With PBE, we obtain for MgMn2Pt4Sn (space group Cmmm) a volume of the conventional unit cell of 254.9 Å³ and a number of atoms in the cell of 16.
With PET-MAD-S 1.6 (machine-learned potential), we obtain for Os4Hg3Si3 (space group C2/m) a volume of the conventional unit cell of 344.4 Å³ and a number of formula units Z of 2.
Calculations on Ag3Sn (space group I4/mmm) with optB88-vdW yield a volume of the conventional unit cell of 161.2 Å³ and a number of atoms in the cell of 8.
With r2SCAN, we obtain for In2AlO2 (space group P-3m1) a volume of the conventional unit cell (Z = 1) of 75.10 Å³ and a volume per atom of 15.02 Å³.
Calculations on CoTeS2 (space group R-3m) with r2SCAN yield a volume of the conventional unit cell (hexagonal axes, Z = 3) of 230.0 Å³.
Calculations on Cs4Se2Te3S (space group P1) with PBEsol yield a volume of the conventional unit cell of 395.0 Å³ and a number of atoms in the cell of 10.
Calculations on CaZrGa2Pb2 (space group Amm2) with PBE yield a volume of the conventional unit cell of 306.5 Å³, a number of formula units Z of 2 and a volume per atom of 25.54 Å³.
Calculations on GaAlBSb3 (space group Imm2) with HSEsol yield a volume of the conventional unit cell (Z = 2) of 294.3 Å³ and a volume per atom of 24.52 Å³.
With PBEsol, we obtain for Rb2KTcO4 (space group I-4) a volume of the conventional unit cell of 317.8 Å³, a number of formula units Z of 2 and a volume per atom of 19.87 Å³.
With PBE, we obtain for vacancy-ordered double perovskite Rb2SnCl6 (space group Fm-3m) a volume of the conventional unit cell (Z = 4) of 1132 Å³ and a volume per atom of 31.45 Å³.
With r2SCAN, we obtain for CsLiPb2 (space group I-42d) a volume of the conventional unit cell (32 atoms) of 1268 Å³.
Calculations on CsK (space group Pm-3m) with PET-OMAD-S (machine-learned potential) yield a volume of the conventional unit cell of 176.9 Å³, a number of formula units Z of 1 and a volume per atom of 88.43 Å³.